Computed values

KSbSe2 in P-1 by r2SCAN+rVV10 -> effective mass mn* for electrons 5° away from the a axis 0.20 mₑ, me* at 10° from the ab-plane normal 2.8 mₑ, me* at 18° from b 7.9 mₑ
Ba2CoTeO6 in C2/m by r2SCAN+U -> me* at 4° from the ab-plane normal 0.61 mₑ, electron effective mass perpendicular to that direction 0.42 mₑ